First-principles data

| Formula | Space group | Method | Bulk modulus K [GPa] |
|---|---|---|---|
| CaZnSi | P6₃/mmc | r²SCAN+rVV10 | 62 |
| MgPt₆Al₈ | R3̄ | DFT-r2SCAN | 157 |
| Mg₂Sn₂P₃As | C2 | DFT-r2SCAN | 60 |
| NbAl₄ | R3̄m | DFT-PBEsol | 106 |